Simulation summary

Hf4N4OS (space group Cmmm); GGA-PBEsol (remark: doubtful: the cell and its end members may not have kept one structure); mixing enthalpy with respect to I4/mmm Hf2N2O and I4/mmm Hf2N2S: 64.73 meV per atom